Simulation summary

Q: What does r2SCAN give for Ca3HfPt4 in P4/mmm, tetragonal?
A: The distance to the convex hull is 30 meV atom⁻¹, the atomisation energy per atom is 5.42 eV per atom, the D(E_F) is 0.42 per eV per atom, the bare linear specific-heat coefficient γ_b is 8.00 mJ/(mol K²), the calculated density is 11 g/cc and the formation energy with SOC is -0.955 eV per atom.

Q: What does r2SCAN give for SrPd2Cu3 in P6/mmm, hexagonal?
A: The distance to the convex hull is 28 meV atom⁻¹, the atomisation energy per atom is 3.92 eV per atom, the D(E_F) is 0.30 per eV per atom, the bare linear specific-heat coefficient γ_b is 4.20 mJ/(mol K²) and the calculated density is 8.11 g/cc.

Q: What does r2SCAN give for CaLaPt8B2 in P6/mmm, hexagonal?
A: The distance to the convex hull is 84 meV atom⁻¹, the atomisation energy per atom is 6.09 eV per atom, the D(E_F) is 0.34 per eV per atom, the bare linear specific-heat coefficient γ_b is 9.7 mJ/(mol K²), the calculated density is 14.71 g/cc and the formation energy with SOC is -0.736 eV per atom.

Task: estimate the PBEsol+DMFT result for CoPt4 in I4/mmm, tetragonal.
Answer: electronic heat capacity coefficient 60.35 mJ/(mol K²)

Q: What does r2SCAN give for Mg5Pt6Ge in Cmmm, orthorhombic?
A: The distance to the convex hull is 24 meV atom⁻¹, the atomisation energy per atom is 4.70 eV per atom, the D(E_F) is 0.22 per eV per atom, the bare linear specific-heat coefficient γ_b is 6.1 mJ/(mol K²), the calculated density is 12.3 g/cc and the formation energy with SOC is -0.783 eV per atom.

Q: What does r2SCAN, quasi-harmonic to first order, at constant pressure, with the electrons' part, if any give for Cs2NaIrF6 in Fm-3m?
A: The constant-pressure heat capacity C_p at 300 K computed with the r2SCAN functional is 231 J/(mol K).

Task: estimate the r2SCAN result for RbNdW2O8 in C2/c, monoclinic.
Answer: heat capacity C_v at 50 K 50 J/(mol K), heat capacity C_v at 100 K 112 J/(mol K), heat capacity C_v at 200 K 186 J/(mol K), heat capacity C_v at 298 K 227 J/(mol K), heat capacity C_v at 600 K 275 J/(mol K) and heat capacity C_v at 1000 K 289 J/(mol K)

Task: estimate the r2SCAN+rVV10 result for o-SiP2 in Pnma, orthorhombic.
Answer: entropy of lattice vibrations at 50 K 4.2 J/(mol K), entropy of lattice vibrations at 100 K 15.6 J/(mol K), entropy of lattice vibrations at 200 K 41.1 J/(mol K), entropy of lattice vibrations at 298 K 63.0 J/(mol K), entropy of lattice vibrations at 600 K 109.5 J/(mol K) and entropy of lattice vibrations at 1000 K 146.4 J/(mol K)

Task: estimate the r2SCAN result for CrB-type PrNi.
Answer: distance to the convex hull 0.0 meV atom⁻¹, D(E_F) 0.77 per eV per atom, bare linear specific-heat coefficient γ_b 3.64 mJ/(mol K²) and calculated density 7.44 g/cc

Q: What does r2SCAN give for YPd4P2 in Pnma, orthorhombic?
A: The distance to the convex hull is 0.0 meV atom⁻¹, the atomisation energy per atom is 4.82 eV per atom, the D(E_F) is 0.32 per eV per atom, the bare linear specific-heat coefficient γ_b is 5.18 mJ/(mol K²) and the calculated density is 8.36 g/cc.

Task: estimate the PBEsol+DMFT result for VGa in P21/m.
Answer: electronic heat capacity coefficient 2.930 mJ/(mol K²)

Task: estimate the r2SCAN result for LiSr2Pt2Al in Ibam, orthorhombic.
Answer: distance to the convex hull 0.0 meV atom⁻¹, atomisation energy per atom 4.18 eV per atom, D(E_F) 0.32 per eV per atom, bare linear specific-heat coefficient γ_b 4.56 mJ/(mol K²), calculated density 7.17 g/cc and formation energy with SOC -0.798 eV per atom